compound	space group	theory	result
LiMg2Ga	Fm-3m	PBE	cell volume (Z = 4) 297.8 Å³
antiperovskite Ti3InC	Pm-3m	PBEsol	unit-cell volume (Z = 1) 74.07 Å³
Na3TaSb2O9	P-3m1	PBE	unit cell volume 191.7 Å³; number of atoms in the cell 15
CoPtGa2Te6	P2_1/m	r2SCAN+rVV10	cell volume V 545.2 Å³; number of atoms in the cell 20
K2SCl4Br2	I4/m	PBEsol	unit-cell volume 476.2 Å³; number of atoms in the cell 18
Cd2ZnHgSSe3	Pm	PBEsol	volume of the unit cell (8 atoms) 207.6 Å³
Ti2SbP	P6_3/mmc	r²SCAN	unit cell volume (8 atoms) 144.2 Å³
V4MoC4	I4/m	r²SCAN	unit cell volume 180.0 Å³; number of formula units Z 2
GeSe2	Fdd2	PBE	unit cell volume (Z = 24) 2433 Å³
Ba2VN3	Cmce	r²SCAN	volume of the conventional unit cell (Z = 8) 886.1 Å³; volume per atom 18.46 Å³
KYCoCl6	P312	BEEF-vdW	unit-cell volume (9 atoms) 266.3 Å³
Sc6Ge2VS6	Fm-3m	r²SCAN	cell volume (Z = 4) 1174 Å³
Ba4SbCl5	Immm	PBEsol	unit cell volume (20 atoms) 730.9 Å³
Pd2Ni2Zn3	R-3m	MACE-MPA-0 (machine-learned potential)	cell volume V (hexagonal axes, Z = 3) 280.5 Å³
BiVSe4	P3m1	PBE+D3(BJ)	cell volume V (6 atoms) 139.6 Å³
In3GaAl2AsSb5	P1	PBEsol	conventional cell volume 366.4 Å³; number of formula units Z 1